Computed values

* K3VO(CO3)(O2)2 (space group Cm): r²SCAN 50 K vibrational entropy 32 J/(mol K), 100 K vibrational entropy 100 J/(mol K), 200 K vibrational entropy 214 J/(mol K), 298 K vibrational entropy 302 J/(mol K), 600 K vibrational entropy 485 J/(mol K), 1000 K vibrational entropy 638 J/(mol K)
* In<sub>3</sub>AsTe<sub>3</sub> (space group Cm): r2SCAN+rVV10 50 K vibrational entropy 66.5 J/(mol K), 100 K vibrational entropy 143.5 J/(mol K), 200 K vibrational entropy 247.8 J/(mol K), 298 K vibrational entropy 314.3 J/(mol K), 600 K vibrational entropy 434.0 J/(mol K), 1000 K vibrational entropy 522.9 J/(mol K)
* barium metatantalate (BaTa2O6) (space group P-31m): PET-OMAD-S (machine-learned potential) lowest zone-center optical phonon frequency (negative if imaginary) 47.05 1/cm, average linear thermal expansion coefficient at 300 K 6.562 ppm/°C, Grüneisen coefficient at a temperature of 300 K 0.800, C<sub>p</sub> at 300 K 174.60 J/(mol K), entropy at 298.15 K 217.62 J/(mol K)
* Ca<sub>2</sub>CoRhO<sub>6</sub> (space group P-1): r2SCAN+U energy above the convex hull 73 meV atom⁻¹, density of states at the Fermi level 0.23 per eV per atom, γ<sub>bare</sub> 5.4 mJ/(mol K²), density 5.00 g cm⁻³
* BeCd3Se2Te2 (space group Cmm2): r²SCAN lowest zone-center optical phonon frequency (negative if imaginary) 36.55 1/cm, average linear thermal expansion coefficient at 300 K 6.527 ppm/°C, Grüneisen coefficient at a temperature of 300 K 0.720, C<sub>p</sub> at 300 K 188.80 J/(mol K), entropy at 298.15 K 322.88 J/(mol K)
* V<sub>6</sub>N (space group P-31m): PBEsol+DMFT Sommerfeld coefficient 31.766 mJ/(mol K²)
* CuAl<sub>2</sub>Se<sub>4</sub> (space group I-42m): PBEsol lowest zone-center optical phonon frequency (negative if imaginary) 78.00 1/cm, average linear thermal expansion coefficient at 300 K 8.797 ppm/°C, Grüneisen coefficient at a temperature of 300 K 0.651, C<sub>p</sub> at 300 K 163.87 J/(mol K), entropy at 298.15 K 241.85 J/(mol K)
* Ti<sub>13</sub>Co<sub>8</sub>Al<sub>9</sub> (space group R3m): r²SCAN energy above the convex hull 0.0 meV atom⁻¹, E<sub>coh</sub> 4.86 eV per atom, density of states at the Fermi level 0.31 per eV per atom, γ<sub>bare</sub> 21.6 mJ/(mol K²), density 5.25 g cm⁻³
* YPtCu (space group Cmcm): r²SCAN energy above the convex hull 41 meV atom⁻¹, E<sub>coh</sub> 5.43 eV per atom, density of states at the Fermi level 0.45 per eV per atom, γ<sub>bare</sub> 3.18 mJ/(mol K²), density 10.34 g cm⁻³, spin-orbit-corrected formation energy per atom -0.844 eV per atom
* Ag<sub>5</sub>Al<sub>2</sub> (space group C2/c): r2SCAN, harmonic, at constant volume isochoric heat capacity at 298 K from r2SCAN harmonic lattice dynamics 167.3 J/(mol K)
* CoIr<sub>2</sub>Te<sub>6</sub> (space group C2/m): r²SCAN energy above the convex hull 12 meV atom⁻¹, E<sub>coh</sub> 3.90 eV per atom, density of states at the Fermi level 0.26 per eV per atom, γ<sub>bare</sub> 5.49 mJ/(mol K²), density 9.44 g cm⁻³, spin-orbit-corrected formation energy per atom -0.260 eV per atom
* nickelous fluoride (NiF2) (space group Pbcn): hybrid HSE06, quasi-harmonic to first order, at constant pressure, with the electrons' part, if any constant-pressure heat capacity C<sub>p</sub> at 300 K (HSE06) 63.9 J/(mol K); vs experimental value: NiF2 (rutile, P42/mnm): heat capacity 64.2 J/(mol K) (300 K)
* PdAu<sub>3</sub> (space group Pmm2): PBEsol+DMFT Sommerfeld coefficient 2.596 mJ/(mol K²)
* Cu<sub>9</sub>Al<sub>4</sub> with nickel occupying 4 out of 36 copper sites: r²SCAN volume change on formation from the elements -4.32 %, formation enthalpy -0.276 eV/atom, decomposition energy (compound minus competing phases) 0.0082 eV/atom
* RuSbO4 (space group I41md): r²SCAN 50 K vibrational entropy 3.0 J/(mol K), 100 K vibrational entropy 18.0 J/(mol K), 200 K vibrational entropy 58.8 J/(mol K), 298 K vibrational entropy 97.2 J/(mol K), 600 K vibrational entropy 184.2 J/(mol K), 1000 K vibrational entropy 256.8 J/(mol K)
* LaAgAu (space group P-6m2): r²SCAN energy above the convex hull 20 meV atom⁻¹, E<sub>coh</sub> 4.02 eV per atom, density of states at the Fermi level 0.73 per eV per atom, γ<sub>bare</sub> 5.19 mJ/(mol K²), density 10.03 g cm⁻³, spin-orbit-corrected formation energy per atom -0.627 eV per atom